DFT results

r²SCAN predicts that orthorhombic AgCuSn2S4 in Fmm2, no. 42 has a number of electrons in occupied 4d states per Ag atom of 9.9, a barycentre of the filled part of the Ag 4d band referenced to the Fermi energy of -3.83 eV, a number of electrons in occupied 3d states per Cu atom of 9.7, a barycentre of the filled part of the Cu 3d band referenced to the Fermi energy of -1.93 eV, a number of electrons in occupied 5s states per Sn atom of 1.5 and a barycentre of the filled part of the Sn 5s band referenced to the Fermi energy of -7.19 eV.

r²SCAN gives orthorhombic Li5SbSe4 in Immm, no. 71 a number of electrons in occupied 5s states per Sb atom of 1.9, a centroid of the occupied Sb 5s PDOS (E_VBM = 0) of -8.23 eV, a number of electrons in occupied 5p states per Sb atom of 2.4, a number of electrons in occupied 4p states per Se atom of 5.1 and a centroid of the occupied Se 4p PDOS (E_VBM = 0) of -2.46 eV.

r²SCAN+rVV10 predicts that orthorhombic Y4NiTe3 in Cmmm, no. 65 has a number of electrons in occupied 4d states per Y atom of 2.1, a barycentre of the filled part of the Y 4d band referenced to the Fermi energy of -2.68 eV, a number of electrons in occupied 3d states per Ni atom of 8.8, a barycentre of the filled part of the Ni 3d band referenced to the Fermi energy of -2.05 eV, a number of electrons in occupied 5s states per Te atom of 1.6 and a barycentre of the filled part of the Te 5s band referenced to the Fermi energy of -12.36 eV.

r²SCAN gives rhombohedral BaPdGaAl in R3m, no. 160 a number of electrons in occupied 4p states per Ga atom of 2.5, a barycentre of the filled part of the Ga 4p band referenced to the Fermi energy of -2.53 eV, a number of electrons in occupied 3p states per Al atom of 2.3 and a barycentre of the filled part of the Al 3p band referenced to the Fermi energy of -2.78 eV.

r²SCAN+rVV10 gives La3YSb2 in Ibam a number of electrons in occupied 5d states per La atom of 2.2, a barycentre of the filled part of the La 5d band referenced to the Fermi energy of -1.70 eV, a number of electrons in occupied 4f states per La atom of 0.1, a barycentre of the filled part of the La 4f band referenced to the Fermi energy of -1.41 eV, a number of electrons in occupied 4d states per Y atom of 2.1 and a barycentre of the filled part of the Y 4d band referenced to the Fermi energy of -1.37 eV.

r²SCAN+rVV10 gives monoclinic Ca3Ag2Br8 in C2/m, no. 12 a number of electrons in occupied 4d states per Ag atom of 9.9, a centroid of the occupied Ag 4d PDOS (E_VBM = 0) of -1.78 eV, a number of electrons in occupied 4p states per Br atom of 5.7 and a centroid of the occupied Br 4p PDOS (E_VBM = 0) of -1.70 eV.

r²SCAN+rVV10 predicts that monoclinic Tl3La2AcS6 in C2/m, no. 12 has a number of electrons in occupied 6s states per Tl atom of 1.9, a centroid of the occupied Tl 6s PDOS (E_VBM = 0) of -4.17 eV, a number of electrons in occupied 6p states per Tl atom of 0.9, a number of electrons in occupied 5d states per La atom of 1.7, a number of electrons in occupied 4f states per La atom of 0.2 and a centroid of the occupied La 4f PDOS (E_VBM = 0) of -1.53 eV.

r²SCAN predicts that tetragonal La2RuAgN in P4/mmm, no. 123 has a number of electrons in occupied 4d states per Ag atom of 9.7, a barycentre of the filled part of the Ag 4d band referenced to the Fermi energy of -5.24 eV, a number of electrons in occupied 2p states per N atom of 3.9 and a barycentre of the filled part of the N 2p band referenced to the Fermi energy of -4.82 eV.

r²SCAN predicts that orthorhombic SrAgAl2 in Cmcm, no. 63 has a number of electrons in occupied 4d states per Ag atom of 9.7, a barycentre of the filled part of the Ag 4d band referenced to the Fermi energy of -5.93 eV, a number of electrons in occupied 3p states per Al atom of 2.6 and a barycentre of the filled part of the Al 3p band referenced to the Fermi energy of -2.51 eV.

r²SCAN+rVV10 gives monoclinic CsBa2Br5 in P21/c, no. 14 a number of electrons in occupied 5p states per Cs atom of 6.0, a centroid of the occupied Cs 5p PDOS (E_VBM = 0) of -6.48 eV, a number of electrons in occupied 5p states per Ba atom of 6.0, a centroid of the occupied Ba 5p PDOS (E_VBM = 0) of -11.06 eV, a number of electrons in occupied 4p states per Br atom of 5.8 and a centroid of the occupied Br 4p PDOS (E_VBM = 0) of -0.98 eV.

r²SCAN gives monoclinic BaFeGe2 in C2/m, no. 12 a number of electrons in occupied 5p states per Ba atom of 6.0, a barycentre of the filled part of the Ba 5p band referenced to the Fermi energy of -13.19 eV, a number of electrons in occupied 3d states per Fe atom of 6.6, a barycentre of the filled part of the Fe 3d band referenced to the Fermi energy of -2.99 eV, a number of electrons in occupied 4s states per Ge atom of 1.6 and a barycentre of the filled part of the Ge 4s band referenced to the Fermi energy of -8.28 eV.

r²SCAN gives double perovskite LiNd2OsO6 a number of electrons in occupied 5d states per Nd atom of 1.2, a centroid of the occupied Nd 5d PDOS (E_VBM = 0) of -4.09 eV, a number of electrons in occupied 5d states per Os atom of 5.3, a centroid of the occupied Os 5d PDOS (E_VBM = 0) of -4.51 eV, a number of electrons in occupied 2p states per O atom of 4.9 and a centroid of the occupied O 2p PDOS (E_VBM = 0) of -3.55 eV.

r²SCAN predicts that rhombohedral SrIrZn2 in R3m, no. 160 has a number of electrons in occupied 5d states per Ir atom of 8.8, a barycentre of the filled part of the Ir 5d band referenced to the Fermi energy of -2.13 eV, a number of electrons in occupied 3d states per Zn atom of 10 and a barycentre of the filled part of the Zn 3d band referenced to the Fermi energy of -7.35 eV.

r²SCAN predicts that orthorhombic Mg4BiSbN in Cmcm, no. 63 has a number of electrons in occupied 5p states per Sb atom of 4.6, a barycentre of the filled part of the Sb 5p band referenced to the Fermi energy of -2.06 eV, a number of electrons in occupied 2p states per N atom of 5.0 and a barycentre of the filled part of the N 2p band referenced to the Fermi energy of -3.08 eV.

r²SCAN predicts that MnFe2Pt5 in Cmmm has a number of electrons in occupied 3d states per Mn atom of 5.5, a barycentre of the filled part of the Mn 3d band referenced to the Fermi energy of -3.18 eV, a number of electrons in occupied 3d states per Fe atom of 6.4, a barycentre of the filled part of the Fe 3d band referenced to the Fermi energy of -4.10 eV, a number of electrons in occupied 5d states per Pt atom of 9.0 and a barycentre of the filled part of the Pt 5d band referenced to the Fermi energy of -3.74 eV.

r²SCAN+rVV10 predicts that rhombohedral Pb2AcPaSe6 in R3, no. 146 has a number of electrons in occupied 6s states per Pb atom of 1.9, a centroid of the occupied Pb 6s PDOS (E_VBM = 0) of -6.80 eV, a number of electrons in occupied 6p states per Pb atom of 1.5, a number of electrons in occupied 6d states per Ac atom of 1.7, a number of electrons in occupied 5f states per Ac atom of 0.5 and a centroid of the occupied Ac 5f PDOS (E_VBM = 0) of -2.62 eV.

r²SCAN gives rhombohedral Sc4MgHf2 in R-3m, no. 166 a number of electrons in occupied 3d states per Sc atom of 1.9, a barycentre of the filled part of the Sc 3d band referenced to the Fermi energy of -0.90 eV, a number of electrons in occupied 5d states per Hf atom of 3.1 and a barycentre of the filled part of the Hf 5d band referenced to the Fermi energy of -1.52 eV.

r²SCAN+rVV10 gives Ra2Cu2PaSe5 in C2/m a number of electrons in occupied 3d states per Cu atom of 9.7, a centroid of the occupied Cu 3d PDOS (E_VBM = 0) of -3.11 eV, a number of electrons in occupied 6d states per Pa atom of 2.7, a number of electrons in occupied 5f states per Pa atom of 1.8, a centroid of the occupied Pa 5f PDOS (E_VBM = 0) of -1.81 eV and a number of electrons in occupied 4p states per Se atom of 4.9.

r²SCAN gives monoclinic KEuGe2O6 in C2/c, no. 15 a number of electrons in occupied 4s states per Ge atom of 0.6, a centroid of the occupied Ge 4s PDOS (E_VBM = 0) of -7.25 eV, a number of electrons in occupied 4p states per Ge atom of 1.0, a centroid of the occupied Ge 4p PDOS (E_VBM = 0) of -4.14 eV, a number of electrons in occupied 2p states per O atom of 5.0 and a centroid of the occupied O 2p PDOS (E_VBM = 0) of -2.40 eV.

r²SCAN+U+rVV10 predicts that RbK2MnCl6 in P21/c has a number of electrons in occupied 4p states per Rb atom of 6.0, a centroid of the occupied Rb 4p PDOS (E_VBM = 0) of -9.25 eV, a number of electrons in occupied 3p states per K atom of 6.0, a centroid of the occupied K 3p PDOS (E_VBM = 0) of -11.81 eV, a number of electrons in occupied 3d states per Mn atom of 5.0 and a centroid of the occupied Mn 3d PDOS (E_VBM = 0) of -3.77 eV.

r²SCAN+rVV10 gives tetragonal CeEuO2Br2 in P4mm, no. 99 a number of electrons in occupied 4f states per Eu atom of 6.5, a barycentre of the filled part of the Eu 4f band referenced to the Fermi energy of -0.71 eV, a number of electrons in occupied 2p states per O atom of 4.7, a barycentre of the filled part of the O 2p band referenced to the Fermi energy of -3.86 eV, a number of electrons in occupied 4p states per Br atom of 5.3 and a barycentre of the filled part of the Br 4p band referenced to the Fermi energy of -3.45 eV.

r²SCAN predicts that monoclinic La3Pd8Zn3 in C2/m, no. 12 has a number of electrons in occupied 3d states per Zn atom of 10 and a barycentre of the filled part of the Zn 3d band referenced to the Fermi energy of -7.22 eV.

r²SCAN gives orthorhombic Cm2PN4 in Pnma, no. 62 a Cm 6d orbital occupancy per atom of 1.4, a mean energy of the occupied curium 6d states measured from EF of -3.31 eV, a Cm 5f orbital occupancy per atom of 7.1, a mean energy of the occupied curium 5f states measured from EF of -2.22 eV, a number of electrons in occupied 3p states per P atom of 1.1 and a barycentre of the filled part of the P 3p band referenced to the Fermi energy of -5.29 eV.

r²SCAN gives cubic PtZnIn in F-43m, no. 216 a number of electrons in occupied 5d states per Pt atom of 9.2, a barycentre of the filled part of the Pt 5d band referenced to the Fermi energy of -3.43 eV, a number of electrons in occupied 3d states per Zn atom of 10, a barycentre of the filled part of the Zn 3d band referenced to the Fermi energy of -7.25 eV, a number of electrons in occupied 5s states per In atom of 1.4 and a barycentre of the filled part of the In 5s band referenced to the Fermi energy of -5.77 eV.

r²SCAN predicts that cubic Cu6CoSnS8 in F-43m, no. 216 has a number of electrons in occupied 3d states per Cu atom of 9.6, a barycentre of the filled part of the Cu 3d band referenced to the Fermi energy of -2.36 eV, a number of electrons in occupied 3d states per Co atom of 7.4, a barycentre of the filled part of the Co 3d band referenced to the Fermi energy of -2.64 eV, a number of electrons in occupied 5s states per Sn atom of 1.2 and a barycentre of the filled part of the Sn 5s band referenced to the Fermi energy of -8.97 eV.

r²SCAN gives triclinic RbCoNpN3 in P-1, no. 2 a number of electrons in occupied 4p states per Rb atom of 6.0, a centroid of the occupied Rb 4p PDOS (E_VBM = 0) of -12.28 eV, a number of electrons in occupied 3d states per Co atom of 7.4, a centroid of the occupied Co 3d PDOS (E_VBM = 0) of -2.86 eV, a number of electrons in occupied 6d states per Np atom of 1.8 and a centroid of the occupied Np 6d PDOS (E_VBM = 0) of -4.04 eV.

r²SCAN predicts that Mg2FeNi5B2 in P4/mbm has a number of electrons in occupied 3d states per Fe atom of 6.6, a barycentre of the filled part of the Fe 3d band referenced to the Fermi energy of -3.22 eV, a number of electrons in occupied 3d states per Ni atom of 8.9, a barycentre of the filled part of the Ni 3d band referenced to the Fermi energy of -2.46 eV, a number of electrons in occupied 2p states per B atom of 3.0 and a barycentre of the filled part of the B 2p band referenced to the Fermi energy of -4.57 eV.

r²SCAN+rVV10 predicts that tetragonal Cs2AuO2 in I4/mmm, no. 139 has a number of electrons in occupied 5p states per Cs atom of 5.9, a centroid of the occupied Cs 5p PDOS (E_VBM = 0) of -8.34 eV, a number of electrons in occupied 5d states per Au atom of 9.3, a centroid of the occupied Au 5d PDOS (E_VBM = 0) of -4.06 eV, a number of electrons in occupied 2p states per O atom of 5.3 and a centroid of the occupied O 2p PDOS (E_VBM = 0) of -2.62 eV.

r²SCAN gives Sr2GaAsN in P21/m a number of electrons in occupied 4s states per Ga atom of 1.1, a barycentre of the filled part of the Ga 4s band referenced to the Fermi energy of -7.36 eV, a number of electrons in occupied 4p states per Ga atom of 2.0, a barycentre of the filled part of the Ga 4p band referenced to the Fermi energy of -3.90 eV, a number of electrons in occupied 4s states per As atom of 1.6 and a barycentre of the filled part of the As 4s band referenced to the Fermi energy of -11.27 eV.

r²SCAN predicts that monoclinic KDySiS4 in P21, no. 4 has a number of electrons in occupied 3p states per K atom of 6.0, a centroid of the occupied K 3p PDOS (E_VBM = 0) of -12.80 eV, a number of electrons in occupied 5d states per Dy atom of 1.7, a number of electrons in occupied 3p states per Si atom of 2.2, a number of electrons in occupied 3p states per S atom of 4.8 and a centroid of the occupied S 3p PDOS (E_VBM = 0) of -1.81 eV.

r²SCAN+rVV10 gives tetragonal Tl2SnTe5 in I4/mcm, no. 140 a number of electrons in occupied 6s states per Tl atom of 1.9, a barycentre of the filled part of the Tl 6s band referenced to the Fermi energy of -5.32 eV, a number of electrons in occupied 6p states per Tl atom of 1.1, a number of electrons in occupied 5s states per Sn atom of 1.4, a barycentre of the filled part of the Sn 5s band referenced to the Fermi energy of -8.26 eV and a number of electrons in occupied 5p states per Sn atom of 2.2.

r²SCAN gives triclinic CaHf15O31 in P1, no. 1 a number of electrons in occupied 5d states per Hf atom of 1.7, a centroid of the occupied Hf 5d PDOS (E_VBM = 0) of -3.42 eV, a number of electrons in occupied 2p states per O atom of 5.0 and a centroid of the occupied O 2p PDOS (E_VBM = 0) of -2.39 eV.